Computed values

Within DFT-r2SCAN, intermetallic ZrPd2Cd (space group Fm-3m, no. 225) (on the lattice of ZrPd2In) is found to have a ⟨d_NN⟩ of 2.852 angstrom and an avg. NN distance at the Cd site (8 neighbors) of 2.852 angstrom.